Simulation summary

GGA-PBEsol predicts that Cu3VSeS3 in R3m has a volume of the unit cell (hexagonal axes, Z = 3) of 463.9 Å³ and a volume per atom of 19.33 Å³. r²SCAN+rVV10 predicts that RbPbBr3 (rubidium lead bromide) in Pnma has a volume of the conventional unit cell of 735.0 Å³ and a number of formula units Z of 4. GGA-PBE gives tetragonal silver gallium sulfide a unit cell volume (Z = 4) of 354.1 Å³ and a volume per atom of 22.13 Å³. PET-OMAD-S (machine-learned potential) gives YCuHfS4 (yttrium copper hafnium sulfide) in Imma a cell volume of 579.3 Å³ and a number of formula units Z of 4.